Computed values

monoclinic ZnGeN2 (space group P2_1/c) (300 K) was studied in r2SCAN meta-GGA, where its intragranular κ_lat along the a axis (grain size 100 nm) equals 9.7 W/(m·K), its lattice thermal conductivity along the b axis within a single 100 nm grain equals 11 W/(m·K) and its lattice thermal conductivity along the c axis within a single 100 nm grain equals 13 W/(m·K).
Pbcn V2C(010) on P63/mmc BN(0001) was studied in r2SCAN+rVV10 with HSE06 band edges (remark: this method failed a lab check: a barrier's change between two metals on one substrate), where its n-type Schottky barrier equals 2.43 eV and its p-type Schottky barrier equals 3.09 eV.
Within r2SCAN+U, RbCrMo2O8 (space group P-3m1) is found to have a ⟨q_Bader⟩(Rb) of 0.90 e, a ⟨q_Bader⟩(Cr) of 2.01 e, a ⟨q_Bader⟩(Mo) of 2.77 e and a ⟨q_Bader⟩(O) of -1.06 e.
LiPrTe (space group I4/mmm) was studied in isotropic Eliashberg theory in r2SCAN, where its isotropic Eliashberg Tc equals 0.0 K.
Within BEEF-vdW, orthorhombic CsRb3F8 (space group Immm) (remark: doubtful: it includes the strain energy of another functional's geometry) is found to have an enthalpy of mixing ΔH_mix from the I4/mmm end members CsF2 and RbF2 of 4.048 meV atom⁻¹.
Mg4Pd5In (space group P4/mmm) was studied in r2SCAN meta-GGA, where its theoretical E_gap equals 0.0 eV.
La2Ni4SnSb3 (space group P-4m2) was studied in r2SCAN meta-GGA, where its dNN(Ni–Sb) equals 2.53 Å, its dNN(Ni–Sn) equals 2.56 Å and its dNN(La–Ni) equals 3.29 Å.
Within r2SCAN meta-GGA, triclinic Fe4Ni7Ir (space group P-1) is found to have a total DOS at the Fermi energy calculated with SOC of 0.77 per eV per atom and a cohesive energy with SOC of 4.79 eV per atom.
Within r2SCAN+rVV10, Se0.91Ge0.09 glass (remark: a learned potential made the glass) is found to have a density of 4.172 g cm⁻³, a Young's modulus of 11.624 GPa, an average coordination number of 2.177, an average nearest-neighbor bond length of 2.367 Å and a ΔEf of 0.010 eV per atom.
cubic perovskite BaMoO3 (space group Pm-3m) (-0.5% uniaxial strain along [001]) was studied in HSE06 hybrid DFT, where its lowest zone-center optical phonon frequency (negative if imaginary) equals 143.2 1/cm.
Within r2SCAN+rVV10, orthorhombic BaAg2ZrS4 (space group I222) is found to have an effective electron mass in the a direction of 0.55 m_e, a me* along c of 0.79 m_e and an electron effective mass along [010] of 1.4 m_e.
C2H9B7Sb2 (space group Pna21) was studied in r2SCAN+rVV10, where its E above hull equals 133 meV atom⁻¹, its cohesive energy Ec equals 4.32 eV per atom, its density equals 2.68 g cm⁻³ and its energy of formation including the spin-orbit interaction equals -0.008 eV per atom.